1. KNbO3/K0.5Ag0.5Ta0.25Sb0.75O3, pseudomorphic on K0.5Ag0.5Ta0.25Sb0.75O3(001): a dielectric-dependent hybrid + spin-orbit coupling E_v(first layer) - E_v(second layer) -0.075 eV, calculated bandgap of the first layer 2.954 eV, calculated bandgap of the second layer 2.792 eV
2. Ge/Al0.5Ga0.5As on GaAs(110): HSE06 + spin-orbit coupling E_v(first layer) - E_v(second layer) 0.916 eV, calculated bandgap of the first layer 0.711 eV, calculated bandgap of the second layer 1.943 eV
3. YScO3/K0.5Na0.5Ta0.75Sb0.25O3 on GdScO3(001): a dielectric-dependent hybrid + spin-orbit coupling E_v(first layer) - E_v(second layer) 0.395 eV, calculated bandgap of the first layer 6.651 eV, calculated bandgap of the second layer 4.250 eV
4. GaPSb (Sb content 25%)/AlGaAs (Al content 62.5%), pseudomorphic on Al0.625Ga0.375As(001): HSE06 + spin-orbit coupling E_v(first layer) - E_v(second layer) 0.441 eV, calculated bandgap of the first layer 1.449 eV, calculated bandgap of the second layer 1.969 eV
5. La0.5Y0.5ScO3/K0.5Na0.5TaO3, pseudomorphic on La0.5Y0.5ScO3(001): a dielectric-dependent hybrid + spin-orbit coupling E_v(first layer) - E_v(second layer) 0.011 eV, calculated bandgap of the first layer 6.313 eV, calculated bandgap of the second layer 3.844 eV
6. LaScO3/SrSnO3 on GdScO3(001): a dielectric-dependent hybrid + spin-orbit coupling E_v(first layer) - E_v(second layer) 0.828 eV, calculated bandgap of the first layer 6.21 eV, calculated bandgap of the second layer 4.50 eV
7. AgTaO3/Ba0.5Sr0.5TiO3, pseudomorphic on GdScO3(001): a dielectric-dependent hybrid + spin-orbit coupling E_v(first layer) - E_v(second layer) 0.267 eV, calculated bandgap of the first layer 3.280 eV, calculated bandgap of the second layer 3.273 eV
8. LaAlO3/NaNbO3, pseudomorphic on LSAT(001): a dielectric-dependent hybrid + spin-orbit coupling E_v(first layer) - E_v(second layer) 0.184 eV, calculated bandgap of the first layer 5.449 eV, calculated bandgap of the second layer 3.539 eV
9. MgSSe (Se content 6.25%)/AlGaAs (Al content 43.75%), pseudomorphic on Ge(110): HSE06 + spin-orbit coupling E_v(first layer) - E_v(second layer) -2.405 eV, calculated bandgap of the first layer 4.342 eV, calculated bandgap of the second layer 1.923 eV
10. NaSbO3/PbTi0.25Ge0.75O3, pseudomorphic on LSAT(001): a dielectric-dependent hybrid + spin-orbit coupling E_v(first layer) - E_v(second layer) -1.81 eV, calculated bandgap of the first layer 3.63 eV, calculated bandgap of the second layer 2.77 eV
11. MgZnO (Mg content 37.5%)/ZnO, pseudomorphic on In0.3125Al0.6875N(0001): HSE06 + spin-orbit coupling (remark: this method failed a lab check: barrier for holes) E_v(first layer) - E_v(second layer) -0.325 eV
12. SrTiO3/La0.5Y0.5Al0.25Sc0.75O3, pseudomorphic on La0.5Y0.5Al0.25Sc0.75O3(001): a dielectric-dependent hybrid + spin-orbit coupling E_v(first layer) - E_v(second layer) 0.265 eV, calculated bandgap of the first layer 3.431 eV, calculated bandgap of the second layer 6.431 eV